compound	space group	method	mean-field ordering temperature [K]	Curie–Weiss temperature [K]
Ba3Fe(BO3)3	R-3	r2SCAN+U	34	-34